Calculated properties

The (021) facet of Ta2O5 (space group Pbam) (terminated by O over TaO, from the bulk band edges) was studied in r2SCAN, where its E_vac − E_CBM equals 5.61 eV. Experiment gives Ta2O5 (phase not stated) a surface electron affinity of 3.3 eV.

amorphous Si0.83Zr0.09Al0.08O1.96 was studied in r2SCAN+rVV10 (remark: a learned potential made the glass; the cells have voids), where its mean Z*_Al equals 2.62 e, its mean Z*_O equals -1.65 e, its mean Z*_Si equals 3.24 e and its mean Z*_Zr equals 4.02 e.

RuRh3 (space group Cmmm) was studied in BEEF-vdW, where its average volume per atom equals 14.2 Å3/atom.

C4H7Cl3O (space group P21/c) was studied in r2SCAN+rVV10, where its average electron effective mass equals 1.70 m_0.

Li2CuVSe2S2 (space group Cmm2) was studied in HSE06, where its computed direct band gap equals 2.16 eV.

Within r2SCAN+U, MnAl2O4 spinel (space group Fd-3m) is found to have an EFG tensor eigenvalue V_zz for Mn of 0.00 ×10²¹ V/m², an EFG tensor eigenvalue V_zz for Al of -1.19 ×10²¹ V/m², an EFG asymmetry parameter η at the Al site of 0.00, a magnitude of C_Q(Al) of 4.23 MHz, a highest pure quadrupole resonance frequency of aluminum of 1.27 MHz and an EFG tensor eigenvalue V_zz for O of -1.12 ×10²¹ V/m².

Ca2LaAlO (space group P4/mmm) was studied in AM05, where its average volume per atom equals 23.0 Å3/atom.

CsRbNaYCl6 (space group F-43m) ((001) plane strained biaxially by -1.6%) was studied in LDA (remark: doubtful), where its hole effective mass (harmonic mean over directions) equals 1.591 m_0.

ScMgIrSn (space group F-43m) was studied in r2SCAN, where its electron occupation of the 3d subshell per scandium atom equals 2.2, its centroid of the occupied Sc 3d PDOS (E_VBM = 0) equals -1.98 eV, its electron occupation of the 5d subshell per iridium atom equals 8.2, its centroid of the occupied Ir 5d PDOS (E_VBM = 0) equals -2.64 eV, its electron occupation of the 5s subshell per tin atom equals 1.4 and its centroid of the occupied Sn 5s PDOS (E_VBM = 0) equals -8.63 eV.

TiPtZn2 (space group Cmcm) was studied in r2SCAN, where its shear modulus of elasticity equals 37 GPa and its elastic modulus equals 103 GPa.

The point defect Cl_O in Zn2WO4 (space group C2/c) (8f (0.15, 0.29, 0.68), growth conditions giving the lowest defect formation energy) was studied in r2SCAN with HSE06 band edges (remark: further charges may be stable), where its defect formation energy of the +1 charge state for E_F at the valence band edge equals 0.96 eV, its defect formation energy of the 0 charge state for E_F at the valence band edge equals 1.70 eV and its defect formation energy of the -1 charge state for E_F at the valence band edge equals 2.60 eV.

SnHfSi2O8 (space group C2/m) (cell parameters taken from SnGeSi2O8) was studied in r2SCAN, where its nearest-neighbor distance averaged over all atoms equals 1.786 Å and its mean bond length between the Hf site and its 6 nearest neighbours equals 1.998 Å.

Within r2SCAN+rVV10, Bi2O2(TeO3) (space group Aem2) is found to have an E_above_hull of 0.0 meV/atom, a cohesive energy of 4.06 eV atom⁻¹, a ρ of 7.97 g/cm^3 and a ΔH_f (incl. SOC) of -1.205 eV atom⁻¹. In experiments on it, the density is 7.78 g/cm³ (smirnite, specific gravity).

Within r2SCAN, ZrMn2Ni9 (space group P4/mmm) is found to have a real part of the dielectric constant at a wavelength of 633 nm of 6.9 and an imaginary part of the dielectric constant at a wavelength of 633 nm of 33.

Within r2SCAN, orthorhombic KNbO3 is found to have a computed width of the largest electronic gap close to E_F of 2.494 eV and a computed E_gap (HOMO-LUMO) of 2.494 eV.

Within r2SCAN, Ti4InC2As (space group P-6m2) is found to have an ε″ (interband, 3 eV) of 13 and an ε″ (interband, 5 eV) of 12.